Crystal & Symmetry & Functional & Remark & Result \\
\hline
PbCl2-type barium dichloride & - & DFT (PBEsol) & - & volume of the conventional unit cell 341.3 Å³; number of formula units Z 4; volume per atom 28.44 Å³ \\
TiLi3 & Pm-3m, no. 221 & DFT (PBE) & - & conventional cell volume (4 atoms) 72.19 Å³; volume per atom 18.05 Å³ \\
Ti2Sn3O10 & P-421m & DFT (PBE) & - & unit cell volume (30 atoms) 354.4 Å³; volume per atom 11.81 Å³ \\
Sr2AlNbO6 (strontium aluminum niobate) & Fm-3m, no. 225 & PET-OMat-S (machine-learned potential) & - & volume of the unit cell 489.6 Å³; number of atoms in the cell 40 \\
KPb2Cl5 (potassium lead chloride) & P21/c, no. 14 & LAK & - & unit cell volume 911.0 Å³; number of formula units Z 4; volume per atom 28.47 Å³ \\
ScRh3As & I4mm & r2SCAN meta-GGA & - & unit cell volume 164.5 Å³; number of formula units Z 2 \\
orthorhombic germanium disulphide & Fdd2, no. 43 & revTPSS & it relaxed far from the starting structure & volume of the unit cell 2078 Å³; number of formula units Z 24 \\
La17ZrZn17AlSi18 & Pmm2, no. 25 & r2SCAN meta-GGA & - & unit cell volume 1204 Å³; number of atoms in the cell 54; volume per atom 22.29 Å³ \\
Hg3(BF4)F & C2, no. 5 & optB86b-vdW & - & cell volume 385.2 Å³; number of atoms in the cell 18; volume per atom 21.40 Å³ \\
inverse spinel magnesium gallium oxide & Imma, no. 74 & r2SCAN meta-GGA & - & unit cell volume 282.5 Å³; number of formula units Z 4 \\
Ca2ZrO4 & C2/m & r2SCAN meta-GGA & - & conventional cell volume 221.1 Å³; number of formula units Z 2 \\
Cd2ZnSe3 & Imm2, no. 44 & PET-OMat-S (machine-learned potential) & - & unit cell volume (12 atoms) 331.9 Å³; volume per atom 27.66 Å³ \\
RbBaCaH3S & P4/nmm, no. 129 & r2SCAN meta-GGA & - & unit cell volume (14 atoms) 318.9 Å³ \\
SnGeTa2O6 & C2, no. 5 & r2SCAN meta-GGA & - & volume of the conventional unit cell (20 atoms) 323.7 Å³ \\
CrGeSe4 & C2/m, no. 12 & r²SCAN+rVV10 & - & unit cell volume (Z = 2) 261.2 Å³; volume per atom 21.77 Å³ \\
GaPO4 (gallium(III) phosphate) & I-4, no. 82 & DFT (PBEsol) & - & volume of the conventional unit cell (12 atoms) 180.8 Å³ \\
LuRh3B2 & P6/mmm & DFT (PBEsol) & - & unit cell volume (6 atoms) 76.02 Å³ \\
Sc3BiS6 & P21/m, no. 11 & PET-MAD-S 1.6 (machine-learned potential) & - & unit-cell volume (20 atoms) 421.9 Å³ \\
VNbO4 & I-4m2 & PET-OMat-S (machine-learned potential) & - & conventional cell volume 155.0 Å³; number of atoms in the cell 12 \\
Rb3KSe2 & P-4m2, no. 115 & r2SCAN meta-GGA & - & cell volume V 252.9 Å³; number of formula units Z 1 \\
In2AlAs2Sb & P3m1, no. 156 & PET-MAD-S 1.6 (machine-learned potential) & - & cell volume V (6 atoms) 172.4 Å³; volume per atom 28.74 Å³ \\
RuSi2 & Fm-3m, no. 225 & MACE-MPA-0 (machine-learned potential) & - & volume of the unit cell 183.3 Å³; number of atoms in the cell 12 \\
La5Ir2Ge & I4/mcm & r2SCAN meta-GGA & - & cell volume V 883.5 Å³; number of atoms in the cell 32; volume per atom 27.61 Å³ \\
Pr2NiAs2 & P63/mmc, no. 194 & r2SCAN meta-GGA & - & unit cell volume 231.0 Å³; number of atoms in the cell 10; volume per atom 23.10 Å³ \\
BaZr2IrTe6 & C2/m, no. 12 & r2SCAN meta-GGA & - & volume of the unit cell 689.8 Å³; number of formula units Z 2 \\
HgMoO4 (mercuric molybdate) & I41/a, no. 88 & r²SCAN+rVV10 & - & conventional cell volume (24 atoms) 306.4 Å³ \\
Hf2IrPd & I4/mmm, no. 139 & PET-OMat-S (machine-learned potential) & - & volume of the conventional unit cell (Z = 2) 143.5 Å³ \\
LuS2 & C2/m, no. 12 & r2SCAN meta-GGA & - & volume of the unit cell (12 atoms) 282.4 Å³ \\
TiPdGe & P-62m, no. 189 & DFT (PBEsol) & - & conventional cell volume 137.1 Å³; number of atoms in the cell 9; volume per atom 15.24 Å³ \\
HfMoN & P4/nmm, no. 129 & r²SCAN+D3(BJ)-ATM & - & volume of the conventional unit cell (6 atoms) 78.37 Å³ \\
NiAl2 & Fm-3m, no. 225 & r2SCAN meta-GGA & - & unit cell volume (Z = 4) 179.0 Å³; volume per atom 14.92 Å³ \\
Sr5MgO6 & C2/m, no. 12 & DFT-LDA & - & cell volume 365.9 Å³; number of formula units Z 2; volume per atom 15.24 Å³ \\